Computed values

Calculations on RuMnSr$_{2}$O$_{6}$ (I4/m) with PBEsol+DMFT at 600 K (remark: sensitive to the assumed scattering) yield a paramagnet's power factor at 600 K by DMFT of 3.4 μW/(cm K²).